HoMnO3 [P63cm] by revPBE → unit cell volume (30 atoms) 381.0 Å³
Ni₂BaSi₂ [Cmcm] by r²SCAN+rVV10 → unit cell volume 388.6 Å³, number of formula units Z 4
CeTl₂P₂S₇ [P2₁/c] by revPBE (remark: it relaxed far from the starting structure) → unit cell volume (48 atoms) 1504 Å³
ScZrZn2 [Amm2] by r2SCAN → unit cell volume (8 atoms) 150.8 Å³
NbRuPd [P63/mmc] by HISS+SOC → unit cell volume (6 atoms) 90.55 Å³
InScMg₂ [P4/mmm] by HSE06 → unit cell volume 88.34 Å³, number of atoms in the cell 4
BiScO₄ [Cmmm] by LDA → unit cell volume 150.0 Å³, number of formula units Z 2
BaSe₃ [C2/m] by optB86b-vdW → unit cell volume (Z = 2) 230.4 Å³, volume per atom 28.81 Å³